First-principles data

Formula, Symmetry, Method, RI (long-wavelength limit), Optical dielectric constant, n(589 nm), Δn (long-wavelength limit), Double refraction for 589 nm light, "E_onset (direct absorption, α = 1/μm) [eV]"
TlAg2VS4, I-42m, r2SCAN shifted to the HSE06 gap, 3.44, 11.9, 2.80, 0.132, 1.123, 0.82